DFT results

crystal; symmetry; theory; cell volume [Å³]; number of formula units Z
CuYBaSe₃; #63; r²SCAN+rVV10; 612.2; 4